Simulation summary

* Er₅Si₄ (Pnma, orthorhombic): DFT-r2SCAN E_form -0.83 eV/atom